First-principles data

## SrBiMnFeO6 (space group R3)
HSE06 results
magnetic moment: 8.0 μB per formula unit

## NdScO3 (space group Pnma, #62)
SCAN+rVV10 results
remark: other calculations of this phase find no net moment
magnetic moment: 3.0 μB per formula unit